At the r²SCAN+rVV10 level, tetragonal La4Cu3Sb8 (space group I-42m) shows a unscreened plasma energy of free electrons of 4.52 eV, a least unscreened plasma energy over polarisations of 1.50 eV, a lowest plasmon of 14.34 eV, a sunlight absorbed by an opaque piece of 47 %, a daylight through a 10 nm film of 33 % and a width of hyperbolic range of 0.38 eV.
At the r²SCAN+U level, monoclinic Mn5(SO3)2(SO4)(OH)4·2H2O (space group P2_1/m) shows a magnetisation of 0.17 T.
At the r²SCAN + spin-orbit coupling level, hexagonal YCoP (space group P6_3/mmc) shows an orbital moments (spins along c, Co) of 0.044 μB and an orbital moments (spins along a, Co) of 0.051 μB.
According to r²SCAN+rVV10, the monoclinic InSb2S4F(20-1) surface (space group C2/m) (top layer S, then Sb, from the bulk band edges) has a surface electron affinity of 4.0 eV.
According to r²SCAN, cubic Rh3H8 (space group Pm-3m) has a mean Bader charge (Rh) of 0.33 e and a mean Bader charge (H) of -0.12 e.
According to r²SCAN, orthorhombic Al2Mo3O12 has a highest phonon frequency of 1044 cm-1, a highest longitudinal phonon frequency at gamma of 1044 cm-1, a mean phonon frequency of 429 cm-1, a Debye temperature of the mean phonon frequency of 824 K, a widest phonon gap of 302 cm-1 and a zero point energy of 79.8 meV/atom.
According to r²SCAN+rVV10, orthorhombic PbO (space group Pmn2_1) has a mean electron mass of 0.33 electron masses.
According to r²SCAN+rVV10, monoclinic Au2SbF8 (space group C2/m) has a mean Bader charge (Au) of 0.89 e, a mean Bader charge (Sb) of 3.41 e and a mean Bader charge (F) of -0.65 e.
According to vdW-DF3-opt2, orthorhombic PtGe2 (space group Pnnm) has a density of states within about 0.4 eV of the Fermi level of 0.388 states/eV per atom.
According to r²SCAN, β-TiFeH (space group Pmma) has a bulk modulus of 134 GPa.
According to vdW-DF-cx+SOC, tetragonal Fe6AlGe (space group P4/mmm) has a net moment of 1.7 μB per atom.
According to r²SCAN+rVV10 shifted to the HSE06 gap, Sr4BiSbO (space group Cmcm) has a refractive index at long wavelengths of 2.76, an electronic permittivity of 7.64, a refractive index at 589 nm of 3.33, a birefringence at long wavelengths of 0.088, a birefringence at 589 nm of 0.181 and an onset of direct absorption at 1 per μm of 1.65 eV.
At the r²SCAN level, hexagonal ZrV6Ge6 (space group P6/mmm) shows a colour CIELAB (L*) of 75, a colour CIELAB (a*) of 1, a colour CIELAB (b*) of 3 and a colour CIELAB (C*) of 3.
At the r²SCAN level, orthorhombic CaZn10Al2 (space group Fmmm) shows a nearest neighbours (Zn–Zn) of 2.55 Å, a nearest neighbours (Zn–Al) of 2.60 Å and a nearest neighbours (Ca–Zn) of 3.12 Å.
According to r²SCAN+rVV10, amorphous Al26.1Si12.6Ba3.4O38.2N19.7 (remark: a learned potential made the glass) has a Cahill-Pohl minimum thermal conductivity at 300 K of 1.3 W/(m K), a Cahill-Pohl minimum thermal conductivity at high temperature of 1.6 W/(m K), a longitudinal speed of sound of 7.22 km/s and a transverse speed of sound of 4.12 km/s.
At the r²SCAN+rVV10 level, orthorhombic Pa2Se4Br (space group Ima2) shows a states at the Fermi level per eV per atom of its element (Pa 6d) of 0.062, a states at the Fermi level per eV per atom of its element (Pa 5f) of 0.76, a states at the Fermi level per eV per atom of its element (Se 4p) of 0.015 and a states at the Fermi level per eV per atom of its element (Br 4p) of 0.016.
According to r²SCAN+rVV10, a tetragonal PbTiO3(100)/cubic RbHgF3(100) junction has a work of separation of 1.57 J/m², a shortest distance across of 1.90 Å and an interface dipole of 0.117 eV.
At the r²SCAN with HSE06 band edges level, B vacancy in CsBaB3O6 (space group P321) (site 6g at 0.2 0.58 0.71) shows a transition level above valence band (+1/0) of 1.97 eV, a transition level below conduction band (+1/0) of 3.70 eV, a transition level above valence band (0/-1) of 2.58 eV, a transition level below conduction band (0/-1) of 3.08 eV, a transition level above valence band (-1/-2) of 3.42 eV and a transition level below conduction band (-1/-2) of 2.25 eV.
According to r²SCAN, hexagonal Sc3RhAl3Sn2 (space group P-62m) has a plasma frequency of 2.89 eV, a rms Fermi velocity of 4.54 ×10⁵ m/s, a resistivity times mean free path of 27.4 ×10⁻¹⁶ Ω m², a lowest plasma frequency of 2.88 eV, a highest plasma frequency of 2.92 eV and a resistivity times mean free path along best axis of 24.3 ×10⁻¹⁶ Ω m².
According to r²SCAN, monoclinic Y2Ni3Ge2 (space group C2/m) has a reflectance (450 nm) of 43 %, a reflectance (550 nm) of 53 %, a reflectance (633 nm) of 50 % and a reflectance (650 nm) of 51 %.
At the r²SCAN with HSE06 band edges level, an interstitial lithium atom in monoclinic Cs2I4O11 (space group P2_1/c) (in equilibrium with the phases into which the crystal would decompose) (remark: further charges may be stable) shows a formation energy with Fermi level in mid gap of 1.93 eV.
At the HSE level, trigonal Ba3Zr2PbO9 (space group P-3m1) (-2.25% biaxial strain in the (0001) plane, other dimensions held) shows a theoretical band gap of 4.9 eV.
At the r²SCAN+rVV10 level, orthorhombic BaInAs (space group Pnma) shows a band centre from the Fermi level (filled shells, As 4s) of -10.73 eV, an electrons per atom (filled shells, As 4p) of 4.4 and a band centre from the Fermi level (filled shells, As 4p) of -2.49 eV.
According to r²SCAN, rhombohedral AuRhSe2 (space group R-3m) has an electronic permittivity of 13.8, an ionic permittivity of 0.82, a refractive index of 3.71, a birefringence of 0.290, a reflectance below the gap of 0.331 and an electronic polarisability of 17.0 Å³ per formula unit.